compound	space group	case	theory	energy of Mn²⁺'s emission from r2SCAN+U [eV]
SrCdP2O7	P21/c	-	r2SCAN+U, scaled to measurement	1.93
cubic spinel ZnGa₂O₄	-	-	r2SCAN+U, scaled to measurement	2.47
CdZnSiS₄	I-4	ion: Mn2+, site: Zn	r2SCAN+U, scaled to measurement	1.93
alpha-CdSO4	Pmn21	ion: Mn2+	r2SCAN+U, scaled to measurement	2.24